{"compound": "Hf3AsSe3", "space_group": "P63/m", "method": "DFT (r2SCAN)", "density [g/cm³]": 8.10, "energy above competing phases [meV/atom]": 35, "cohesive energy [eV/atom]": 5.56, "states at Fermi level [per eV per atom]": 0.55}